{"compound": "Sc7Ti4N12", "space_group": "P-1", "system": "(021) surface", "method": "DFT (r2SCAN)", "work function [eV]": 3.04}
{"compound": "IrNi4Sc5", "space_group": "P4/mmm, No. 123", "system": "(101)-oriented surface, 9.2 Å thick layer", "method": "vdW-DF3-opt2", "work function [eV]": 3.89}
{"compound": "AlPtSc", "space_group": "P63/mmc, No. 194", "system": "(10-12)-oriented surface", "method": "DFT (r2SCAN)", "work function [eV]": 3.79}
{"compound": "hexagonal close-packed zirconium", "system": "(11-21)-oriented surface", "lab value": "Zr (P63/mmc): work function 4 eV", "method": "DFT (r2SCAN)", "work function [eV]": 3.34}
{"compound": "Al2BaSi2", "space_group": "Pnma, No. 62", "system": "(101)-oriented surface, Si-terminated, with Ba beneath", "method": "DFT (r2SCAN)", "work function [eV]": 3.10}
{"compound": "Nd5Ga3", "space_group": "I4/mcm", "system": "(110) surface, ending in half a plane of Ga over 2 Nd", "method": "DFT (r2SCAN)", "work function [eV]": 3.36}
{"compound": "famatinite-type AsCu3Se4", "system": "(110)-oriented surface, Cu2Se2-terminated, with CuAsSe2 beneath", "method": "DFT (r2SCAN)", "work function [eV]": 5.54}
{"compound": "scandium monogermanide", "space_group": "Cmcm, No. 63", "system": "(010)-oriented surface", "method": "DFT (r2SCAN)", "work function [eV]": 2.78}